Task: estimate the PBEsol+DMFT result for TiAl2 (P6/mmm, #191).
Answer: Sommerfeld coefficient γ 8.763 mJ/(mol K²)